* GeO (Pca21): r2SCAN+rVV10 and r2SCAN position of the strongest Raman peak 276 1/cm, area fraction of the most intense Raman line in per cent 61, scattering efficiency of the most intense Raman band 1200 ×10⁻⁹ per cm per sr, Raman scattering efficiency dS/dΩ summed over all modes 1900 ×10⁻⁹ per cm per sr, directionally averaged high-frequency permittivity 5.13
* Ag2O8Sr5 (I4/mmm): r²SCAN position of the strongest Raman peak 556 1/cm, area fraction of the most intense Raman line in per cent 69, scattering efficiency of the most intense Raman band 2000 ×10⁻⁹ per cm per sr, Raman scattering efficiency dS/dΩ summed over all modes 2900 ×10⁻⁹ per cm per sr, directionally averaged high-frequency permittivity 4.54
* Mo3S6Se2W (P3m1): r2SCAN+rVV10 and r2SCAN position of the strongest Raman peak 248 1/cm, area fraction of the most intense Raman line in per cent 29, scattering efficiency of the most intense Raman band 1500 ×10⁻⁹ per cm per sr, Raman scattering efficiency dS/dΩ summed over all modes 5200 ×10⁻⁹ per cm per sr, directionally averaged high-frequency permittivity 11.84
* Ba2O5W (Pnma): r²SCAN position of the strongest Raman peak 821 1/cm, area fraction of the most intense Raman line in per cent 32, scattering efficiency of the most intense Raman band 370 ×10⁻⁹ per cm per sr, Raman scattering efficiency dS/dΩ summed over all modes 1200 ×10⁻⁹ per cm per sr, directionally averaged high-frequency permittivity 4.22
* AgAl2AuO4 (P-6m2): r²SCAN position of the strongest Raman peak 713 1/cm, area fraction of the most intense Raman line in per cent 82, scattering efficiency of the most intense Raman band 610 ×10⁻⁹ per cm per sr, Raman scattering efficiency dS/dΩ summed over all modes 750 ×10⁻⁹ per cm per sr, directionally averaged high-frequency permittivity 6.47
* HgRb2SnTe4 (I-42m): r2SCAN+rVV10 and r2SCAN position of the strongest Raman peak 130 1/cm, area fraction of the most intense Raman line in per cent 50, scattering efficiency of the most intense Raman band 26000 ×10⁻⁹ per cm per sr, Raman scattering efficiency dS/dΩ summed over all modes 52000 ×10⁻⁹ per cm per sr, directionally averaged high-frequency permittivity 7.48
* GaAsO4 (C2221): r²SCAN position of the strongest Raman peak 423 1/cm, area fraction of the most intense Raman line in per cent 46, scattering efficiency of the most intense Raman band 170 ×10⁻⁹ per cm per sr, Raman scattering efficiency dS/dΩ summed over all modes 380 ×10⁻⁹ per cm per sr, directionally averaged high-frequency permittivity 2.75
* TiSnO4 (I-4m2): r²SCAN position of the strongest Raman peak 100 1/cm, area fraction of the most intense Raman line in per cent 68, scattering efficiency of the most intense Raman band 2500 ×10⁻⁹ per cm per sr, Raman scattering efficiency dS/dΩ summed over all modes 3700 ×10⁻⁹ per cm per sr, directionally averaged high-frequency permittivity 4.83
* HfSSe (P3m1): r2SCAN+rVV10 and r2SCAN position of the strongest Raman peak 224 1/cm, area fraction of the most intense Raman line in per cent 73, scattering efficiency of the most intense Raman band 4900 ×10⁻⁹ per cm per sr, Raman scattering efficiency dS/dΩ summed over all modes 6700 ×10⁻⁹ per cm per sr, directionally averaged high-frequency permittivity 8.64 [lab value: HfSSe (CdI2 type, P-3m1): electronic permittivity = 9.8 (in the basal plane, 298 K, infrared reflectance)]
* AlB2-type molybdenum diboride: r²SCAN position of the strongest Raman peak 857 1/cm
* AlGaO3 (Pna21): r²SCAN position of the strongest Raman peak 715 1/cm, area fraction of the most intense Raman line in per cent 10, scattering efficiency of the most intense Raman band 9.4 ×10⁻⁹ per cm per sr, Raman scattering efficiency dS/dΩ summed over all modes 93 ×10⁻⁹ per cm per sr, directionally averaged high-frequency permittivity 3.43
* SrO2 (strontium dioxide) (C2/c): r²SCAN position of the strongest Raman peak 887 1/cm, area fraction of the most intense Raman line in per cent 37, scattering efficiency of the most intense Raman band 220 ×10⁻⁹ per cm per sr, Raman scattering efficiency dS/dΩ summed over all modes 590 ×10⁻⁹ per cm per sr, directionally averaged high-frequency permittivity 3.09
* Hf2Ni4Sb4Ti (I-42m): r²SCAN position of the strongest Raman peak 229 1/cm, area fraction of the most intense Raman line in per cent 24, scattering efficiency of the most intense Raman band 1800 ×10⁻⁹ per cm per sr, Raman scattering efficiency dS/dΩ summed over all modes 7600 ×10⁻⁹ per cm per sr, directionally averaged high-frequency permittivity 18.43
* Al2La6S14Si (P3): r²SCAN position of the strongest Raman peak 396 1/cm, area fraction of the most intense Raman line in per cent 10, scattering efficiency of the most intense Raman band 150 ×10⁻⁹ per cm per sr, Raman scattering efficiency dS/dΩ summed over all modes 1500 ×10⁻⁹ per cm per sr, directionally averaged high-frequency permittivity 6.17
* Cd2SSe (P3m1): r2SCAN+rVV10 and r2SCAN position of the strongest Raman peak 130 1/cm, area fraction of the most intense Raman line in per cent 41, scattering efficiency of the most intense Raman band 81 ×10⁻⁹ per cm per sr, Raman scattering efficiency dS/dΩ summed over all modes 200 ×10⁻⁹ per cm per sr, directionally averaged high-frequency permittivity 5.89
* BaCuTe3Y (Cmcm): r2SCAN+rVV10 and r2SCAN position of the strongest Raman peak 55 1/cm, area fraction of the most intense Raman line in per cent 22, scattering efficiency of the most intense Raman band 440 ×10⁻⁹ per cm per sr, Raman scattering efficiency dS/dΩ summed over all modes 2000 ×10⁻⁹ per cm per sr, directionally averaged high-frequency permittivity 8.12
* BaY2O4 (barium yttrium oxide) (Pnma): r²SCAN position of the strongest Raman peak 398 1/cm, area fraction of the most intense Raman line in per cent 13, scattering efficiency of the most intense Raman band 26 ×10⁻⁹ per cm per sr, Raman scattering efficiency dS/dΩ summed over all modes 210 ×10⁻⁹ per cm per sr, directionally averaged high-frequency permittivity 4.00
* CaHfLa2O6 (R3): r²SCAN position of the strongest Raman peak 212 1/cm, area fraction of the most intense Raman line in per cent 23, scattering efficiency of the most intense Raman band 120 ×10⁻⁹ per cm per sr, Raman scattering efficiency dS/dΩ summed over all modes 510 ×10⁻⁹ per cm per sr, directionally averaged high-frequency permittivity 4.16
* Al10Ba3O20Pd (C2/m): r²SCAN position of the strongest Raman peak 651 1/cm, area fraction of the most intense Raman line in per cent 27, scattering efficiency of the most intense Raman band 160 ×10⁻⁹ per cm per sr, Raman scattering efficiency dS/dΩ summed over all modes 580 ×10⁻⁹ per cm per sr, directionally averaged high-frequency permittivity 3.29
* Sn(SeO3)2 (P21/c): r²SCAN position of the strongest Raman peak 409 1/cm, area fraction of the most intense Raman line in per cent 26, scattering efficiency of the most intense Raman band 190 ×10⁻⁹ per cm per sr, Raman scattering efficiency dS/dΩ summed over all modes 750 ×10⁻⁹ per cm per sr, directionally averaged high-frequency permittivity 3.35
* BaSiF6 (barium fluosilicate) (R-3m): r²SCAN position of the strongest Raman peak 666 1/cm, area fraction of the most intense Raman line in per cent 49, scattering efficiency of the most intense Raman band 18 ×10⁻⁹ per cm per sr, Raman scattering efficiency dS/dΩ summed over all modes 37 ×10⁻⁹ per cm per sr, directionally averaged high-frequency permittivity 2.16
* BaLa4O13Si3 (P63): r²SCAN position of the strongest Raman peak 381 1/cm, area fraction of the most intense Raman line in per cent 16, scattering efficiency of the most intense Raman band 48 ×10⁻⁹ per cm per sr, Raman scattering efficiency dS/dΩ summed over all modes 290 ×10⁻⁹ per cm per sr, directionally averaged high-frequency permittivity 3.53
* InN (indium mononitride) (F-43m): r²SCAN position of the strongest Raman peak 459 1/cm
* V2WO8 (Cm): r²SCAN position of the strongest Raman peak 131 1/cm, area fraction of the most intense Raman line in per cent 44, scattering efficiency of the most intense Raman band 3900 ×10⁻⁹ per cm per sr, Raman scattering efficiency dS/dΩ summed over all modes 9000 ×10⁻⁹ per cm per sr, directionally averaged high-frequency permittivity 5.38